DFT results

Crystal  Space group  Method  Calculated band gap of the nonpolar reference structure [eV]
CaGeN2  Pna2_1  DFT-r2SCAN  2.17
InNbTeO5(TeO3)  Pca2_1  DFT-r2SCAN  1.14